CsRbRuO4 (Pnma)
functional: r2SCAN meta-GGA
cell volume (28 atoms): 590.0 Å³
volume per atom: 21.07 Å³